Simulation summary

Within PBEsol, HfNbW2C4 in Pmm2 is found to have a unit cell volume of 86.65 Å³ and a number of atoms in the cell of 8.
Within r²SCAN, tetragonal intermetallic Ru$_{2}$PdPt$_{9}$ in P4/mmm, no. 123 is found to have a cell volume (Z = 1) of 181.3 Å³.
rhombohedral mercury indium telluride (Hg$_{2}$In$_{2}$Te) in R$\bar{3}$m, no. 166 was studied in r2SCAN+rVV10, where its volume of the conventional unit cell (hexagonal axes) equals 420.9 Å³ and its number of atoms in the cell equals 15.
Within PBEsol, orthorhombic intermetallic CoNi$_{4}$Al$_{3}$ in Cmmm, no. 65 is found to have a unit cell volume of 180.3 Å³ and a number of atoms in the cell of 16.
Ta3Nb5Si6 in Amm2 was studied in SevenNet-l3i5 (machine-learned potential), where its unit cell volume equals 452.6 Å³ and its number of formula units Z equals 2.
Within LDA, Sb2BiPTe2Se4 in Cm is found to have a cell volume of 541.9 Å³ and a number of formula units Z of 2.
Within PBEsol, trigonal barium ruthenium platinum oxide (BaRuPtO$_{6}$) in P312, no. 149 is found to have a unit cell volume of 133.5 Å³ and a number of formula units Z of 1.
tetragonal rhodium gallium telluride (Rh$_{3}$GaTe) in P4/nmm, no. 129 was studied in r²SCAN, where its unit cell volume equals 164.6 Å³ and its number of atoms in the cell equals 10.